Compound; Symmetry; System; Functional; Result
rock salt ScP; Fm-3m; -; PET-OMat-S (machine-learned potential); bulk modulus 91 GPa
CaNi4Ga2; P42/mnm; compare: mixture; DFT-LDA; "volume in LDA 13.32 Å³ per atom; formation energy in LDA -0.412 eV per atom"
K2Au; Cmcm; -; r2SCAN meta-GGA; "density 3.01 g/cm³; energy above competing phases 79 meV/atom; cohesive energy 1.87 eV/atom; states at Fermi level 0.57 per eV per atom"
TiPdSi; Pnma; -; r2SCAN meta-GGA; "density 6.87 g/cm³; cohesive energy 5.35 eV/atom; states at Fermi level 0.13 per eV per atom"
WSe2 doped to 10^18.5 cm⁻³ with tantalum, grown at 800 °C in 10^−4 bar of hydrogen with the anion chemical potential a fraction 1 of the way from the anion-poor to the anion-rich limit, and subsequently annealed at 675 °C; -; -; r2SCAN; "log10 of the holes per cm³ 18.11; log10 of the solubility per cm³ 20.31; supersaturation -0.735 eV"
Ca2MnCo2Ge5; Ibam; -; r2SCAN meta-GGA; volume 17.0 Å³ per atom
NaNi4O4F; P2/m; -; r2SCAN meta-GGA; formation energy -1.43 eV per atom
CuGaBr4; P-42c; -; HSE06 hybrid DFT; volume 31.6 Å³ per atom